LaGa2Al4 in Cmmm, No. 65
functional: r²SCAN
N(E_F): 0.49 per eV per atom

Cs2Pd4U6S17 in P4/mnc
functional: HSE
calculated minimum direct band gap: 1.72 eV

Sr(SCN)2 (strontium thiocyanate) in C2/c, No. 15, H in an interstitial position (H_i)
functional: r2SCAN with HSE06 band edges
ZPL (h⁺ capture at q = -1): 2.58 eV
lattice relaxation energy for hole capture by the -1 charge state: 1.00 eV
⟨ħω⟩ (h⁺ capture, initial q = -1): 55 meV
classical hole capture barrier (q = -1): 0.63 eV
emission maximum assuming radiative hole capture by a center of charge -1: 1.58 eV
free-to-bound emission linewidth at 300 K (hole capture in charge state -1): 0.62 eV

LaAu2Ga2 in I4/mmm, No. 139
functional: r²SCAN
width of the photon-energy range with hyperbolic dispersion: 0.00 eV
interband ε_2 averaged over 800–2500 nm: 31

Pd6PbSn in P4/mmm, (111) surface
functional: r²SCAN
vacuum work function: 4.46 eV

Zn2P2Se6 (zinc phosphorus triselenide) in R-3, No. 148
functional: r2SCAN+rVV10
remark: without LO-TO splitting
maximum zone-center phonon frequency (no LO-TO splitting): 482 cm^-1

Pb2U3S8 in C2/m
functional: r2SCAN+rVV10
net magnetization: 0.46 μB per atom

ordered In0.75Ga0.25As0.75P0.25 in R3m, No. 160
functional: HSE
calculated E_gap: 0.41 eV